| compound | case | theory | remark | ΔV_dopant (electron energy, SiO2 − Si) [eV] |
|---|---|---|---|---|
| SiO2/Si(110):B_Si, interface site, graded model | at a coverage of 1.59 × 10¹⁴ atoms cm⁻² | DFT (r2SCAN) | a nearly equal site gives another shift; includes band bending; an idealized interface; this method failed its lab check | 0.42 |
| Sb in place of Si at the interface of SiO2 on Si(001), model with a dimer | 1.69×10¹⁴ per cm² | DFT (r2SCAN) | a nearly equal site gives another shift; includes band bending; an idealized interface; this method failed its lab check | -0.62 |